First-principles data

Ga2Se2Te (R3m) / PBE+D3(BJ) / volume of the unit cell (hexagonal axes): 345.1 Å³ / number of atoms in the cell: 15
Zr2Nb5 (I4/mmm) / GGA-PBEsol / unit cell volume (Z = 2): 263.2 Å³ / volume per atom: 18.80 Å³
ordered Zr0.75Ti0.25O2 (P-43m) / r²SCAN / volume of the conventional unit cell (12 atoms): 130.9 Å³
MgLaAgIn (F-43m) / r²SCAN / volume of the unit cell (16 atoms): 398.5 Å³
ZrV6N7 (R-3) / PET-OMat-S (machine-learned potential) / cell volume (hexagonal axes, 42 atoms): 393.3 Å³
hexagonal CdS / PET-OMAD-S (machine-learned potential) / unit-cell volume (4 atoms): 99.01 Å³
Pd2Ge (P63/mmc) / r²SCAN / unit cell volume (6 atoms): 89.81 Å³
hcp Gd (P6_3/mmc) / GGA-PBEsol / volume of the unit cell (2 atoms): 62.66 Å³
Mn4As2Te (R-3m) / r2SCAN+rVV10 / unit cell volume (hexagonal axes): 417.3 Å³ / number of atoms in the cell: 21
BaSr2Ca2Si2N6 (C2/c) / r²SCAN / conventional cell volume (52 atoms): 839.3 Å³
GeS2OF6 (P1) / r2SCAN+D4 / volume of the unit cell (Z = 1): 159.8 Å³
Se2Br (C2/m) / r2SCAN+D3(BJ) / unit-cell volume: 335.0 Å³ / number of formula units Z: 4
PbSiO3 (P2/c) / r2SCAN+rVV10 / volume of the conventional unit cell (60 atoms): 875.4 Å³
Li3TiCo8Si4 (Pm-3m) / GGA-PBEsol / conventional cell volume (Z = 1): 163.6 Å³
Heusler MnNi2Ge / GGA-PBEsol / cell volume (Z = 4): 186.7 Å³
A15 Cr3Rh (Pm-3n) / GGA-PBEsol / volume of the conventional unit cell: 95.52 Å³ / number of formula units Z: 2 / volume per atom: 11.94 Å³
NaCu3O4 (Pm-3n) / r2SCAN+U+rVV10 / unit cell volume (16 atoms): 157.9 Å³ / volume per atom: 9.870 Å³
TaW2Ga (P4/mmm) / r2SCAN+rVV10 / cell volume V: 64.07 Å³ / number of formula units Z: 1 / volume per atom: 16.02 Å³
ZrGeO4 (I41/a) / HSEsol / volume of the unit cell: 244.1 Å³ / number of formula units Z: 4
La8Cu3O16 (P1) / r²SCAN / unit-cell volume (Z = 1): 368.0 Å³
HfCu (Pmma) / r²SCAN / cell volume V: 66.58 Å³ / number of atoms in the cell: 4
La2Yb2Te5 (Cmcm) / r²SCAN / unit cell volume (Z = 4): 1260 Å³ / volume per atom: 34.99 Å³
La2NiSnS6 (P21/m) / r2SCAN+rVV10 / volume of the unit cell (20 atoms): 414.6 Å³
Al3PAs2 (P3m1) / TPSS / unit cell volume: 134.2 Å³ / number of formula units Z: 1 / volume per atom: 22.36 Å³
Ti3WPd2 (Cmmm) / HSE12s+SOC / unit cell volume: 186.4 Å³ / number of atoms in the cell: 12 / volume per atom: 15.53 Å³
NiZrO3 (R-3) / PET-OMat-S (machine-learned potential) / cell volume V (hexagonal axes, 30 atoms): 350.2 Å³
MnCo3Al4 (P4/mmm) / GGA-PBEsol / unit cell volume: 92.43 Å³ / number of formula units Z: 1
V3Te4 (P6_3/m) / GGA-PBE / unit cell volume: 327.7 Å³ / number of atoms in the cell: 14
LuInS2 (P63/mmc) / r²SCAN / unit cell volume: 195.7 Å³ / number of atoms in the cell: 8
AgFeTi3O8 (Cm) / PBE+U / conventional cell volume: 301.1 Å³ / number of formula units Z: 2
TiMo2 (Fmmm) / GGA-PBE / conventional cell volume: 192.1 Å³ / number of atoms in the cell: 12
B1 TiC / GFN1-xTB (tight binding) / cell volume V (8 atoms): 78.38 Å³